{"formula": "monoclinic Ac2K2NpS6", "sg": "C2/m, no. 12", "xc": "r2SCAN+rVV10", "unit-cell volume (Z = 2) [Å³]": 698.3}
{"formula": "tetragonal B2Ti2W", "sg": "P4/mbm, no. 127", "xc": "revTPSS", "unit-cell volume (10 atoms) [Å³]": 113.7}
{"formula": "trigonal CdMn2O6Si", "sg": "P-3m1, no. 164", "xc": "MACE-MPA-0 (machine-learned potential)", "remark": "not the ground state", "unit-cell volume [Å³]": 112.7, "number of atoms in the cell": 10}
{"formula": "cubic calcium tin oxide", "xc": "DFT (PBEsol)", "unit-cell volume (Z = 1) [Å³]": 65.12}
{"formula": "monoclinic N3Sc2Si3Ti4", "sg": "C2/c, no. 15", "xc": "DFT (r2SCAN)", "unit-cell volume [Å³]": 626.4, "number of atoms in the cell": 48, "volume per atom [Å³]": 13.05}
{"formula": "NiRh2", "sg": "Immm", "xc": "SCAN+rVV10", "unit-cell volume (6 atoms) [Å³]": 74.88}
{"formula": "monoclinic CrO4Os", "sg": "P2_1/c, no. 14", "xc": "r2SCAN+U", "unit-cell volume (12 atoms) [Å³]": 125.2}
{"formula": "tetragonal As2NbSi2Ti", "sg": "P4mm, no. 99", "xc": "DFT (r2SCAN)", "unit-cell volume (Z = 1) [Å³]": 95.60, "volume per atom [Å³]": 15.93}
{"formula": "BaTi2HfO6", "sg": "P4/mmm", "xc": "PET-OMat-S (machine-learned potential)", "unit-cell volume (10 atoms) [Å³]": 122.0}
{"formula": "rhombohedral Li6Ni7", "sg": "R-3m, no. 166", "xc": "DFT (r2SCAN)", "unit-cell volume (hexagonal axes) [Å³]": 480.9, "number of formula units Z": 3, "volume per atom [Å³]": 12.33}
{"formula": "rhombohedral GaNiO6Sn2", "sg": "R3, no. 146", "xc": "DFT (r2SCAN)", "unit-cell volume (hexagonal axes) [Å³]": 342.9, "number of atoms in the cell": 30}
{"formula": "orthorhombic Ir3Rh", "sg": "Fmmm, no. 69", "xc": "DFT (PBEsol)", "unit-cell volume [Å³]": 222.3, "number of atoms in the cell": 16, "volume per atom [Å³]": 13.89}
{"formula": "monoclinic FLaO3Se", "sg": "P2_1/m, no. 11", "xc": "HISS", "unit-cell volume (Z = 2) [Å³]": 233.7}
{"formula": "Cu2In2SnSb", "sg": "R3m", "xc": "MACE-MPA-0 (machine-learned potential)", "unit-cell volume (hexagonal axes) [Å³]": 414.0, "number of formula units Z": 3}
{"formula": "La10Bi8O27", "sg": "P1", "xc": "hybrid DFT (HSE06)", "unit-cell volume [Å³]": 817.2, "number of formula units Z": 1, "volume per atom [Å³]": 18.16}
{"formula": "hexagonal MoS4W", "sg": "P-6m2, no. 187", "xc": "PET-MAD-S 1.6+D3(BJ) (machine-learned potential)", "unit-cell volume [Å³]": 107.2, "number of formula units Z": 1}
{"formula": "cubic Ba2GaO6Os", "sg": "Fm-3m, no. 225", "xc": "DFT (PBEsol)", "remark": "not the ground state", "unit-cell volume [Å³]": 504.6, "number of atoms in the cell": 40, "volume per atom [Å³]": 12.61}
{"formula": "tetragonal Cd4HgS5", "sg": "I-4m2, no. 119", "xc": "Stillinger-Weber (force field)", "unit-cell volume [Å³]": 497.9, "number of formula units Z": 2}
{"formula": "CaCu5-type Fe5Th", "xc": "DFT (PBE)", "unit-cell volume (Z = 1) [Å³]": 89.58}
{"formula": "orthorhombic lithium metasilicate (Li2SiO3)", "sg": "Cmc2_1, no. 36", "xc": "DFT (r2SCAN)", "unit-cell volume [Å³]": 234.5, "number of atoms in the cell": 24, "volume per atom [Å³]": 9.770}
{"formula": "monoclinic Cd4S3Se6TeZn6", "sg": "Pm, no. 6", "xc": "N12", "unit-cell volume [Å³]": 485.1, "number of formula units Z": 1}
{"formula": "filled skutterudite LaRu4Sb12", "xc": "optB86b-vdW", "unit-cell volume [Å³]": 814.6, "number of formula units Z": 2, "volume per atom [Å³]": 23.96}
{"formula": "monoclinic N2OSr4", "sg": "P2/m, no. 10", "xc": "DFT (r2SCAN)", "unit-cell volume [Å³]": 1320, "number of formula units Z": 8}
{"formula": "orthorhombic C4FeLa2Mo3", "sg": "C222, no. 21", "xc": "MACE-MPA-0 (machine-learned potential)", "unit-cell volume [Å³]": 297.6, "number of formula units Z": 2, "volume per atom [Å³]": 14.88}
{"formula": "LaMg4Ni", "sg": "P-62m", "xc": "DFT (r2SCAN)", "unit-cell volume (18 atoms) [Å³]": 407.9}
{"formula": "tetragonal HfNiPd", "sg": "I4mm, no. 107", "xc": "DFT (r2SCAN)", "unit-cell volume [Å³]": 92.33, "number of formula units Z": 2}
{"formula": "C8H14O2N2", "sg": "P-1", "xc": "r2SCAN+rVV10", "unit-cell volume [Å³]": 206.2, "number of formula units Z": 1}
{"formula": "orthorhombic lithium cuprate (Li2CuO2)", "sg": "Immm, no. 71", "xc": "hybrid DFT (HSE06)", "unit-cell volume [Å³]": 97.20, "number of atoms in the cell": 10, "volume per atom [Å³]": 9.720}
{"formula": "monoclinic CrFeP4", "sg": "P2/m, no. 10", "xc": "DFT (r2SCAN)", "unit-cell volume [Å³]": 82.26, "number of atoms in the cell": 6}
{"formula": "hexagonal AsBeCs", "sg": "P-6m2, no. 187", "xc": "DFT (r2SCAN)", "unit-cell volume (3 atoms) [Å³]": 79.17}
{"formula": "hexagonal tungsten mononitride (WN)", "sg": "P6_3/mmc, no. 194", "xc": "DFT (PBEsol)", "unit-cell volume (8 atoms) [Å³]": 79.85}
{"formula": "monoclinic CuGa5Te8", "sg": "C2, no. 5", "xc": "r2SCAN+rVV10", "unit-cell volume [Å³]": 832.4, "number of formula units Z": 2}